Computed values

When the potassium barium uranium oxide K$_3$Ba$_2$UO$_6$ (space group C2/m) is calculated with r2SCAN+U, the size of the spin moment per uranium atom with spin-orbit interaction included is 0.84 μB and the total spin moment (SOC included) is 0.94 μB per formula unit.

When CaCd2NpO6 (space group R3) is calculated with r2SCAN+U, the size of the spin moment per neptunium atom with spin-orbit interaction included is 1.00 μB and the total spin moment (SOC included) is 0.95 μB per formula unit.

We ran r2SCAN on HfTi2Au6 (space group C2/m) and found that its size of the spin moment per titanium atom with spin-orbit interaction included is 0.63 μB.

When Tl2MnNp2Se6 (space group C2/m) is calculated with r2SCAN+rVV10, the size of the spin moment per manganese atom with spin-orbit interaction included is 4.41 μB and the size of the spin moment per neptunium atom with spin-orbit interaction included is 2.90 μB.

We ran r2SCAN on Sc$_4$Co$_3$Pt intermetallic (space group Pmmm) and found that its size of the spin moment per cobalt atom with spin-orbit interaction included is 1.30 μB and its total spin moment (SOC included) is 1.24 μB per formula unit.

When NiPt3Zn2 (space group P4/mmm) is calculated with r2SCAN, the size of the spin moment per nickel atom with spin-orbit interaction included is 0.96 μB.

When Gd$_2$YIrAu$_2$In$_3$ (space group Amm2) is calculated with r2SCAN, the size of the spin moment per gadolinium atom with spin-orbit interaction included is 7.11 μB.

We ran r2SCAN+U+rVV10 on the thallium nickel chloride Tl$_3$NiCl$_6$ (space group P2$_1$/c) and found that its size of the spin moment per nickel atom with spin-orbit interaction included is 1.56 μB and its total spin moment (SOC included) is 1.13 μB per formula unit.

We ran r2SCAN+U on the cadmium manganese plutonium oxide CdMnPuO$_6$ (space group P-31c) and found that its size of the spin moment per manganese atom with spin-orbit interaction included is 2.60 μB, its size of the spin moment per plutonium atom with spin-orbit interaction included is 2.05 μB and its total spin moment (SOC included) is 4.91 μB per formula unit.

We ran r2SCAN on CaCm$_2$S$_4$ (space group I-42d) and found that its size of the spin moment μ$_S$ per curium atom with spin-orbit interaction included is 6.54 μB.

When VPdAu$_2$ intermetallic (space group P2$_1$/m) is calculated with r2SCAN, the size of the spin moment per vanadium atom with spin-orbit interaction included is 2.09 μB.

We ran r2SCAN on LiMnIrH6 (space group F-43m) and found that its size of the spin moment per manganese atom with spin-orbit interaction included is 4.25 μB.

We ran r2SCAN+U on Ra4CaMn2MoO12 (space group R3m) and found that its size of the spin moment per manganese atom with spin-orbit interaction included is 2.52 μB.

When HfTi$_3$Mn$_4$ intermetallic (space group P4/mmm) is calculated with r2SCAN, the size of the spin moment per hafnium atom with spin-orbit interaction included is 0.42 μB, the size of the spin moment per manganese atom with spin-orbit interaction included is 2.89 μB and the total spin moment (SOC included) is 6.00 μB per formula unit.

We ran r2SCAN+rVV10 on the francium copper chloride Fr$_3$CuCl$_5$ (space group I4/mcm) and found that its size of the spin moment per copper atom with spin-orbit interaction included is 0.59 μB and its total spin moment (SOC included) is 1.00 μB per formula unit.

We ran r2SCAN+U on the chromium tungsten fluoride Cr$_2$WF$_8$ (space group P-1) and found that its size of the spin moment per chromium atom with spin-orbit interaction included is 3.13 μB and its size of the spin moment per tungsten atom with spin-orbit interaction included is 0.88 μB.

When the potassium calcium neptunium oxide K$_3$Ca$_2$NpO$_6$ (space group C2/m) is calculated with r2SCAN, the size of the spin moment per neptunium atom with spin-orbit interaction included is 1.70 μB and the total spin moment (SOC included) is 1.88 μB per formula unit.

When the barium strontium plutonium oxide Ba$_2$SrPuO$_6$ (space group P2$_1$/c) is calculated with r2SCAN, the size of the spin moment per plutonium atom with spin-orbit interaction included is 1.86 μB.

We ran r2SCAN+rVV10 on Tl₅CeSe₄ (space group C2/m) and found that its size of the spin moment per cerium atom with spin-orbit interaction included is 0.95 μB.

We ran r2SCAN on the sodium barium neptunium oxide Na$_2$BaNp$_2$O$_7$ (space group I4/mmm) and found that its size of the spin moment per neptunium atom with spin-orbit interaction included is 1.61 μB.

When Li2TlPuO6 (space group R3) is calculated with r2SCAN, the size of the spin moment per plutonium atom with spin-orbit interaction included is 1.09 μB.

When the rubidium plutonium telluride RbPuTe$_4$ (space group P4/nbm) is calculated with r2SCAN+rVV10, the size of the spin moment per plutonium atom with spin-orbit interaction included is 4.81 μB.

When UAsSe$_4$ (space group P2/m) is calculated with r2SCAN+rVV10, the size of the spin moment per uranium atom with spin-orbit interaction included is 1.23 μB.

When Sr₃U₂PuN₆ (space group C2/m) is calculated with r2SCAN, the size of the spin moment per uranium atom with spin-orbit interaction included is 1.01 μB, the size of the spin moment per plutonium atom with spin-orbit interaction included is 4.12 μB and the total spin moment (SOC included) is 7.51 μB per formula unit.